Cs2Fe2NaS4 in C2, no. 5 by r2SCAN meta-GGA → cell volume per atom 28.1 Å3/atom
NiORb in Cmcm, no. 63 by r2SCAN meta-GGA → cell volume per atom 22.6 Å3/atom